Crystal, Case, Theory, Remark, ΔE_mix vs. isostructural 2D BiSbSeTe2 and 2D BiSbSTe2 [meV atom⁻¹]
Bi4Sb4SeS3Te8, sheet, PBEsol, doubtful: the cell and its end members may not have kept one structure, -0.080